Calculated properties

Compound, Space group, Case, Method, Result, measured
elemental rhodium (Rh), "Fm-3m, No. 225", +1% uniaxial deformation along [110], PBEsol+DMFT, Sommerfeld parameter γ 3.738 mJ/(mol K²), unstrained Rh (Fm-3m): Sommerfeld coefficient 4.9 mJ/(mol K²) (from 1.2 to 2.0 K data)
Ti9Cr4Fe, P63/mmc, -, r2SCAN, energy above the ground-state hull 85 meV/atom; cohesive energy per atom 4.29 eV atom⁻¹; D(E_F) 1.02 per eV per atom; γ_band 33.9 mJ/(mol K²); crystal density 5.22 g/cc, -
intermetallic Rh2PdZn3, "P4/mmm, No. 123", under 12 GPa, PBEsol+DMFT, Sommerfeld parameter γ 5.514 mJ/(mol K²), -
Sr3BiO, Pm-3m, -, PBEsol, lowest ω_opt(Γ) (< 0 if imaginary) 77.39 1/cm; linear CTE α_avg (300 K) 21.31 ×10⁻⁶ K⁻¹; mean Gruneisen parameter ⟨γ⟩ (300 K) 1.773; molar heat capacity at constant pressure and 300 K 125.75 J/(mol K); S_298.15 211.15 J/(mol K), -
Cs2Ba2(CO3)3, "I2_13, No. 199", -, r2SCAN, isochoric molar heat capacity at 50 K 110 J/(mol K); isochoric molar heat capacity at 100 K 190 J/(mol K); isochoric molar heat capacity at 200 K 243 J/(mol K); isochoric molar heat capacity at 298 K 275 J/(mol K); isochoric molar heat capacity at 600 K 339 J/(mol K); isochoric molar heat capacity at 1000 K 373 J/(mol K), -
barium scandium bismuth sulfide Ba2Sc2Bi2S, "I4/mmm, No. 139", -, r²SCAN+rVV10, energy above the ground-state hull 21 meV/atom; cohesive energy per atom 4.35 eV atom⁻¹; D(E_F) 0.92 per eV per atom; γ_band 15.12 mJ/(mol K²); crystal density 6.18 g/cc; formation enthalpy with spin-orbit coupling -1.328 eV atom⁻¹, -
iron palladium phosphide FePdP, "P4/nmm, No. 129", -, PBEsol+DMFT, Sommerfeld parameter γ 12.426 mJ/(mol K²), -
CaIn, Pm-3m, -, r2SCAN, isochoric molar heat capacity at 50 K 24.0 J/(mol K); isochoric molar heat capacity at 100 K 39.2 J/(mol K); isochoric molar heat capacity at 200 K 46.6 J/(mol K); isochoric molar heat capacity at 298 K 48.4 J/(mol K); isochoric molar heat capacity at 600 K 49.6 J/(mol K); isochoric molar heat capacity at 1000 K 49.8 J/(mol K), -
intermetallic Ba5Pb3, "I4/mcm, No. 140", -, "ab initio molecular dynamics (r²SCAN, at a learned potential's melting point)", AIMD enthalpy change on melting 108.8 kJ/mol; volume expansion on melting ΔV/V_s 4.7 %; volume of the solid at the calculated melting point from ab initio molecular dynamics 48.29 Å³/atom; ρ_liq at the calculated T_m (AIMD) 5.37 g/cc; average atomic diffusion coefficient in the melt at the calculated melting point (AIMD) 1.0 10⁻⁵ cm²/s; electronic DOS at E_F of the melt from ab initio molecular dynamics at the calculated melting temperature 0.55 per eV and atom, -
zirconium niobium molybdenum carbide Zr2NbMoC4, "R3m, No. 160", -, r2SCAN, energy above the ground-state hull 91 meV/atom; cohesive energy per atom 7.36 eV atom⁻¹; D(E_F) 0.28 per eV per atom; γ_band 5.28 mJ/(mol K²); crystal density 7.35 g/cc, -
Na4LiAgAl2F12, "R3, No. 146", -, "a learned potential, harmonic, at constant volume, without any electrons' part, on a structure that the potential relaxed and DFT didn't", "constant-volume heat capacity C_V at 298 K (MLIP, harmonic approximation) 414 J/(mol K)", -
rubidium manganese titanium oxide RbMn2Ti2O7, "Imm2, No. 44", -, r²SCAN+U, energy above the ground-state hull 69 meV/atom; D(E_F) 0.09 per eV per atom; γ_band 2.5 mJ/(mol K²); crystal density 4.25 g/cc, -
pure Co2Al5, -, -, r2SCAN, volumetric change from elements to compound -6.42 %; formation energy (E_form) -281.4 kJ/mol; decomposition energy (compound minus competing phases) -30.8 kJ/mol; E-modulus 232 GPa; K 139 GPa; shear modulus 95 GPa, -
LaScNi2Sn2, P-3m1, -, PBEsol+DMFT, Sommerfeld parameter γ 7.566 mJ/(mol K²), -
MoCo5Pt6, Immm, -, PBEsol+DMFT, Sommerfeld parameter γ 160.4 mJ/(mol K²), -
intermetallic FePd3, "P6_3/mmc, No. 194", -, r2SCAN, energy above the ground-state hull 10 meV/atom; cohesive energy per atom 4.39 eV atom⁻¹; D(E_F) 0.45 per eV per atom; γ_band 4.24 mJ/(mol K²); crystal density 10.82 g/cc, FePd3 (Pm-3m): Sommerfeld coefficient 32.68 mJ/(mol K²) (atomically ordered alloy)
intermetallic Tm2Ni2Al, "Immm, No. 71", -, r2SCAN, vibrational entropy at 50 K 22.0 J/(mol K); vibrational entropy at 100 K 68.0 J/(mol K); vibrational entropy at 200 K 137.5 J/(mol K); vibrational entropy at 298 K 183.5 J/(mol K); vibrational entropy at 600 K 268.5 J/(mol K); vibrational entropy at 1000 K 331.5 J/(mol K), -
potassium lithium vanadium arsenide K2LiVAs2, "Ibam, No. 72", -, r²SCAN+rVV10, energy above the ground-state hull 0.0 meV/atom; cohesive energy per atom 3.10 eV atom⁻¹; D(E_F) 0.43 per eV per atom; γ_band 6.12 mJ/(mol K²); crystal density 3.23 g/cc, -
intermetallic Ca4Ni3Ga, "Pmm2, No. 25", -, r2SCAN, energy above the ground-state hull 56 meV/atom; cohesive energy per atom 3.33 eV atom⁻¹; D(E_F) 0.60 per eV per atom; γ_band 11.36 mJ/(mol K²); crystal density 3.66 g/cc, -
Sc7ZrV7O28(CO4), "Fmm2, No. 42", -, "r²SCAN, harmonic, at constant volume", C_V(298 K) from r2SCAN harmonic phonons 854 J/(mol K), -
orthorhombic CoSe2, Pnnm, -, PBEsol, lowest ω_opt(Γ) (< 0 if imaginary) 120.4 1/cm; linear CTE α_avg (300 K) 9.123 ×10⁻⁶ K⁻¹; mean Gruneisen parameter ⟨γ⟩ (300 K) 1.457; molar heat capacity at constant pressure and 300 K 72.27 J/(mol K); S_298.15 91.71 J/(mol K), "CoSe2 (phase not stated): heat capacity 75.6 J/(mol K) (298 K), standard entropy 97.2 J/(mol K) (298.15 K, third law heat capacity)"
intermetallic CaYNi4In2, "Pmm2, No. 25", -, r2SCAN, energy above the ground-state hull 48 meV/atom; cohesive energy per atom 4.08 eV atom⁻¹; D(E_F) 0.70 per eV per atom; γ_band 13.20 mJ/(mol K²); crystal density 6.94 g/cc, -
Ti3GaN, Cmcm, temperature: 300, "self-consistent phonons (a learned potential corrected by r²SCAN, on DFT's structure as the potential relaxed it when warm)", "vibrational entropy at room temperature from SCPH with an r2SCAN-corrected machine-learning potential 108.0 J/(mol K); onset temperature of phonon stability (SCPH, ML potential corrected to r²SCAN) 0.0 K; anharmonicity score at room temperature for classical nuclei from SCPH with an r²SCAN-corrected ML potential 0.14", -
hafnium zirconium carbide HfZrC2, "P4/mmm, No. 123", -, PET-OMAD-S (machine-learned potential), S_298.15 76.56 J/(mol K), -